{"compound": "As1 Ba3 N1", "space_group": "Pnma", "method": "HSE06", "computed least direct gap [eV]": 1.07}